PBEsol run on Bi₂LaO₄Cl [P4/mmm] finished: cell volume V (Z = 1) = 139.4 Å³